First-principles data

crystal & space group & method & result \\
\hline
YbScSi2 & #38 & MACE-MPA-0 (machine-learned potential) & unit cell volume (Z = 2) 162.0 Å³; volume per atom 20.25 Å³ \\
Cd3Zn3Se5Te & #156 & DFT-PBEsol & unit cell volume 313.4 Å³; number of atoms in the cell 12 \\